First-principles data

La2Ni4InGa3 in P-4m2
functional: r2SCAN
unit cell volume: 180.8 Å³
number of atoms in the cell: 10